compound & symmetry & system & functional & remark & result \\
\hline
C4H6N4O4 & P-1 & - & r2SCAN+rVV10 & - & calculated VBM–CBM gap 1.5 eV \\
Pd3MgBa2Sb4 & P-4m2 & 121Sb Mössbauer spectroscopy & r2SCAN+rVV10 & - & mean isomer shift δ with respect to InSb 0.33 mm/s \\
LiCu2BP2O8(OH)2 & C2/c & - & r2SCAN meta-GGA & - & root mean square displacement (RMSD) of Li along the crystallographic a axis at 298 K 0.161 Å; u_rms(Li) along b at 298 K 0.132 Å; u_rms of Li along c at 298 K 0.177 Å; root mean square displacement (RMSD) of Cu along the crystallographic a axis at 298 K 0.100 Å; u_rms(Cu) along b at 298 K 0.081 Å; u_rms of Cu along c at 298 K 0.074 Å \\
CrMo2Co6Zn3 & Cmmm & - & r2SCAN meta-GGA & - & lowest zone-center optical phonon frequency (negative if imaginary) 128.6 cm^-1 \\
zinc blende SiGe & - & C_{Si}–V_{Ge} pair, an ordered alloy & HSE06 hybrid DFT & C_Si–v_Ge(0) can rearrange into a lower defect; C_Si(0) can rearrange into a lower defect; v_Ge(0) can rearrange into a lower defect & pair binding energy for Fermi energy at the valence band edge (energy cost of separating the pair) 0.27 eV; pair binding energy for neutral defects (energy cost of separating the pair) 0.27 eV \\
Ag2HgGeTe3S & Cm & - & DFT (PBEsol) & - & E_f -0.1 eV per atom \\
Heusler SnMnPd2 & - & transition: Curie & r2SCAN meta-GGA & - & proportion of spin magnitude preserved under magnetic disorder 101 %; pressure of the spin-disordered paramagnetic state relative to the magnetically ordered state 0.3 GPa \\
monoclinic ZrO2 & P2_1/c & S_{O}, site 4e at 0.43 0.17 0.66, in the growth that favours it most & r2SCAN with HSE06 band edges & further charges may be stable & defect formation energy ΔHD,q (q = +4, EF = EV) -4.87 eV; defect formation energy ΔHD,q (q = +3, EF = EV) -3.13 eV; defect formation energy ΔHD,q (q = +2, EF = EV) -1.87 eV; defect formation energy ΔHD,q (q = +1, EF = EV) 0.42 eV; defect formation energy ΔHD,q (q = 0, EF = EV) 2.09 eV; defect formation energy ΔHD,q (q = -1, EF = EV) 7.37 eV \\
SnInAg & Ima2 & - & DFT (PBEsol) & - & B0 68 GPa \\
tetragonal V5Si3 & - & (101) slab, 10.4 Å film & HSEsol & - & average DOS within approximately ±0.2 eV of the Fermi level 0.406 states/eV per atom \\
W4STe7 & P3m1 & - & HISS+SOC & doubtful: the gap is so narrow that the bands may be crossed or inverted & calculated VBM–CBM gap 0.1 eV \\
VMnRu2 & P4/mmm & - & r2SCAN meta-GGA & - & unscreened plasma frequency 4.38 eV; Fermi velocity vF (rms) 4.51 ×10⁵ m/s; figure of merit ρ0λ 12.8 ×10⁻¹⁶ Ω m²; minimum plasma frequency 4.29 eV; plasma frequency along the direction where it is highest 4.58 eV; resistivity–mean free path product along the best axis 11.9 ×10⁻¹⁶ Ω m² \\
HfSi contact to Si(100), with segregated Ca & - & - & r2SCAN with HSE06 band edges & this method failed its lab check & electron barrier height 0.25 eV; hole barrier height 0.87 eV \\
PtSnSe & Pca21 & interstitial H & HSE06 hybrid DFT & - & (+/0) CTL above the VBM 0.64 eV; (+/0) CTL below the CBM 0.00 eV \\
C6H10CdCl4N2 & P2_1/c & - & r2SCAN+rVV10 & - & phonon free energy at 50 K 196 meV/atom; phonon free energy at 100 K 194 meV/atom; phonon free energy at 200 K 186 meV/atom; phonon free energy at 298 K 173 meV/atom; phonon free energy at 600 K 112 meV/atom; phonon free energy at 1000 K -8 meV/atom \\
MnVS4 & P2/m & - & r2SCAN+rVV10 & - & shear modulus μ 25.7 GPa; Young's modulus E 64.1 GPa; Poisson ratio (ν) 0.25; mass per unit volume 3.61 g/cm^3; B 32.1 GPa; universal anisotropy index A^U 3.4 \\
Ga2MnS4 & P-42m & at 300 K & r2SCAN meta-GGA & - & median mean free path Λ of thermal energy carriers 110 nm; median heat-carrier speed 2.6 km/s; median relaxation time of heat-carrying phonons 38 ps \\
δ-TaNi3(001)/rhombohedral ZnPtF6(01-12) junction & - & - & r2SCAN+rVV10 & - & shortest interfacial contact distance 1.95 Å; dipole potential step across the interface -2.74 eV \\
Cu3Ag & C2/m & - & r2SCAN meta-GGA & metallic, and in good metals electrons carry most of the heat & bulk/shear modulus ratio 3.75; longitudinal sound velocity 4.44 km/s; S-wave velocity VS 1.97 km/s; mean acoustic wave velocity 2.23 km/s; T_Debye 282 K; minimum lattice thermal conductivity 0.85 W/(m K) \\
GaIn2As3 & I-4m2 & - & HSE06 hybrid DFT & - & calculated smallest direct gap 0.59 eV; calculated band gap with SOC 0.46 eV; calculated lowest direct bandgap including spin-orbit interaction 0.46 eV \\
Ba5RhPd & C2/c & - & r2SCAN meta-GGA & - & mean Bader atomic volume of barium 47.2 Å3; mean Bader atomic volume of rhodium 44.1 Å3; mean Bader atomic volume of palladium 50.9 Å3 \\
cubic ScAl3(100)/B1 KF(100) junction & - & - & r2SCAN+rVV10 & - & shortest interfacial contact distance 2.12 Å; dipole potential step across the interface 4.36 eV \\
Ba2SrO3 & P-3m1 & electrons & HSE06 + spin-orbit coupling & - & Seebeck coefficient S at T = 300 K and doping concentration 1e+18 cm⁻³ -517 μV/K; Seebeck coefficient S at T = 300 K and doping concentration 1e+19 cm⁻³ -321 μV/K; Seebeck coefficient S at T = 300 K and doping concentration 1e+20 cm⁻³ -141 μV/K; Seebeck coefficient S at T = 300 K and doping concentration 1e+21 cm⁻³ -36 μV/K \\
InRh2Mg & Fm-3m & Ag_{Rh}, 1 in 16 & PBEsol+DMFT & - & largest lasting magnetic moment of any d shell in the paramagnetic regime 0.043 μ_B; largest instantaneous d-shell moment m_inst 1.083 μ_B \\
AgZn2BO4 & I-42m & - & r2SCAN meta-GGA & - & cV(298 K) 0.456 J g⁻¹ K⁻¹ \\
Cs2ScInBr6 & R-3 & - & HSE06 hybrid DFT & - & calculated VBM–CBM gap 3.1 eV \\
Sr2Se3 & C2/c & - & r2SCAN+rVV10 shifted to the HSE06 gap & - & n(589 nm) at 21° from c 2.35; RI at 589 nm (along b) 2.39; 589 nm refractive index along an indicatrix axis inclined at 54° to a 4.14 \\
Al3LiNaSbTe4 & P1 & - & derived from HSE06, and from the study of doping limits (r2SCAN+rVV10, against HSE06's band edges) & - & Fermi energy range ΔEF between the two doping limits 0.82 eV \\
Ta2Pr2O7Cl2 & C2/m & (40-1) slab, Cl termination above O & r2SCAN meta-GGA & - & shift of the outer Cl atoms toward the vacuum, relative to the slab midplane 0.23 Å \\
AlPtSc & Pnma & (101) slab, ScPt termination above Sc & r2SCAN meta-GGA & - & surface formation energy 1.6 J m-2 \\
ScMg6S8 & Fm-3m & - & r2SCAN meta-GGA & - & optical absorption per unit volume of a small spherical particle in water between 400 and 700 nm 0.68 μm²/μm³; optical absorption per unit volume of a small spherical particle in water between 700 and 1350 nm 12 μm²/μm³ \\
CuScSi2 & Cmcm & - & r2SCAN meta-GGA & - & average volume per atom 15 A^3/atom \\